First-principles data

zirconium trifluoride (P6$_3$/mcm, No. 193) by rev-vdW-DF2 => unit cell volume 122.5 Å³, number of atoms in the cell 8, volume per atom 15.31 Å³
GeSiO$_4$ (P3$_1$21, No. 152) by r2SCAN => unit cell volume 234.9 Å³, number of formula units Z 3
magnesium selenide (Cm, No. 8) by r2SCAN+D3(BJ) => unit cell volume (12 atoms) 310.3 Å³, volume per atom 25.86 Å³
C6H5NO3 (P21/m) by r2SCAN+D3(BJ)-ATM => unit cell volume (30 atoms) 290.2 Å³
lanthanum nickel carbide (Amm2, No. 38) by rev-vdW-DF2 => unit cell volume 110.3 Å³, number of atoms in the cell 8
gadolinium cuprate (I4/mmm, No. 139) by PET-OMat-S (machine-learned potential) => unit cell volume (14 atoms) 182.5 Å³, volume per atom 13.03 Å³
SrGa3 (I41/amd) by r2SCAN+rVV10 => unit cell volume (32 atoms) 706.6 Å³
Sn$_4$PbSe$_5$ (I4/m, No. 87) by MACE-MPA-0 (machine-learned potential) => unit cell volume (Z = 2) 563.2 Å³, volume per atom 28.16 Å³